Task: estimate the hybrid DFT (HSE06) result for the complex formed by substitutional Al on the Zr site and substitutional Ta on the Hf site in ordered Hf₀.₅Zr₀.₅O₂ (space group Pc, No. 7) (modeled as an ordered alloy) (remark: the host may rearrange around Al_Zr–Ta_Hf(+2); shallow levels aren't counted).
Answer: highest thermodynamically stable charge state 2 e

Task: estimate the hybrid DFT (HSE06) result for the complex formed by a H interstitial and a N interstitial in monoclinic HfO₂ (space group P2₁/c, No. 14) (remark: H_i–N_i can rearrange into a lower defect; shallow levels aren't counted).
Answer: highest thermodynamically stable charge state 4 e

Q: What does hybrid DFT (HSE06) give for the complex formed by substitutional Sb on the Ge site and an O monovacancy in rutile GeO₂ (space group P4₂/mnm, No. 136) (remark: shallow levels aren't counted)?
A: The highest thermodynamically stable charge state is 3 e and the minimum stable charge is 1 e.

Task: estimate the hybrid DFT (HSE06) result for Al on Si's site next to B on Si's site in β-Si3N4 (space group P63/m) (remark: the host may rearrange around Al_Si–B_Si(+1); shallow levels aren't counted).
Answer: highest thermodynamically stable charge state 1 e

Q: What does hybrid DFT (HSE06) give for the complex formed by substitutional F on the O site and a Ti monovacancy in rutile (O₂Ti) (remark: sensitive to the host's soft mode; F_O–v_Ti(+2) can rearrange into a lower defect; the host may rearrange around F_O–v_Ti(+2); a lower state of F_O–v_Ti(+2) may be missing; F_O–v_Ti can rearrange into a lower defect; shallow levels aren't counted)?
A: The highest thermodynamically stable charge state is 2 e.

Task: estimate the hybrid DFT (HSE06) result for the complex formed by substitutional Ge on the Zr site and substitutional Y on the Zr site in monoclinic O₂Zr (remark: the host may rearrange around Ge_Zr–Y_Zr(+1); shallow levels aren't counted).
Answer: highest thermodynamically stable charge state 1 e

Task: estimate the hybrid DFT (HSE06) result for the complex formed by substitutional N on the O site and a Zn-on-Ga antisite defect in GaInO₄Zn (space group P2/m, No. 10) (modeled as an ordered alloy) (remark: the host may rearrange around N_O–Zn_Ga(+4); N_O–Zn_Ga(+4) may not be converged; shallow levels aren't counted).
Answer: highest thermodynamically stable charge state 4 e

Q: What does hybrid DFT (HSE06) give for Zn on Al's site next to interstitial Cu in alpha-Al2O3 (space group R-3c) (remark: Zn_Al–Cu_i(+2) can rearrange into a lower defect; Zn_Al–Cu_i can rearrange into a lower defect; shallow levels aren't counted)?
A: The highest thermodynamically stable charge state is 2 e.

Task: estimate the hybrid DFT (HSE06) result for Li on Al's site next to Ti on Al's site in wurtzite AlN (space group P63mc) (remark: shallow levels aren't counted).
Answer: highest thermodynamically stable charge state 1 e and minimum stable charge -2 e

Q: What does hybrid DFT (HSE06) give for the complex formed by substitutional Re on the W site and a Se monovacancy in 2H-Se₂W (remark: shallow levels aren't counted)?
A: The highest thermodynamically stable charge state is 1 e and the minimum stable charge is -1 e.

Q: What does hybrid DFT (HSE06) give for C on Ga's site next to Mg on Ga's site in wurtzite GaN (space group P63mc) (remark: shallow levels aren't counted)?
A: The highest thermodynamically stable charge state is 1 e and the minimum stable charge is 0 e.

Task: estimate the hybrid DFT (HSE06) result for a substitutional Be impurity in C (space group Fd-3m, No. 227) (remark: shallow levels aren't counted).
Answer: highest thermodynamically stable charge state 1 e and minimum stable charge -2 e

Task: estimate the hybrid DFT (HSE06) result for the complex formed by a substitutional As impurity and a Ni interstitial in diamond cubic Si (remark: shallow levels aren't counted).
Answer: highest thermodynamically stable charge state 1 e

Task: estimate the hybrid DFT (HSE06) result for the complex formed by substitutional Y on the Zr site and an O monovacancy in O₄SiZr (space group I4₁/amd, No. 141) (remark: shallow levels aren't counted).
Answer: highest thermodynamically stable charge state 1 e and minimum stable charge -1 e